Simulation summary

DFT (r2SCAN) predicts that Ag₂Zn₃Al intermetallic (space group C2/c, #15) has a width of the energy range where the principal components of Re ε differ in sign of 0.00 eV and an absorptive part ε2 of the interband dielectric function averaged from 800 to 2500 nm of 58.

DFT (r2SCAN) predicts that Mn₅Al intermetallic (space group Cmmm, #65) has a width of the energy range where the principal components of Re ε differ in sign of 0.00 eV and an absorptive part ε2 of the interband dielectric function averaged from 800 to 2500 nm of 37.